DFT results

NiPt2Au in P4mm was studied in r2SCAN meta-GGA, where its μ_Ni equals 0.98 μ_B.